Computed values

Lu₃AlO₆ [Cmc2₁], point defect F_O, 8b position, fractional coordinates 0.16, 0.02, 0.27, optimal growth conditions for forming the defect | r2SCAN with HSE06 band edges (remark: further charges may be stable) | formation energy with Fermi level in mid gap -0.84 eV
TeOF₂ [P2₁], point defect F_O, at (0.2, 0.54, 0.94) on Wyckoff site 2a, growth optimized to form this defect | r2SCAN+rVV10 with HSE06 band edges (remark: further charges may be stable) | formation energy with Fermi level at valence band top (charge -1) 4.92 eV
BiCrTe2 [R-3m] | r2SCAN+rVV10 | bulk modulus 50 GPa
Sr₃Ge₂O₇ (001) [I4/mmm] | r2SCAN | surface ionization energy 3.79 eV
hohmannite (Fe2O(SO4)2·8H2O) [P-1] | r2SCAN+U+rVV10 | elastic constant (C11) 74.0 GPa | elastic constant (C12) 27.7 GPa | elastic constant (C13) 23.4 GPa | elastic constant (C22) 45.4 GPa | elastic constant (C23) 26.5 GPa | elastic constant (C33) 60.2 GPa
Bi5In2O12 [C2/m] | r2SCAN | shear modulus 34.8 GPa | Young's modulus 94.6 GPa | Poisson ratio 0.36 | density 8.86 g/cm³ | hydrostatic bulk modulus 113 GPa
PtTeS on MoSe2 | r2SCAN+rVV10 with HSE06 band edges | electron barrier from the lower sheet into the upper -1.245 eV
Sr₄LaMn₅O₁₅ [C2/m] | r2SCAN+U | shear modulus 122 GPa | Young's modulus 299 GPa | Poisson ratio 0.23 | density 5.96 g/cm³ | hydrostatic bulk modulus 182 GPa | universal anisotropy index 0.02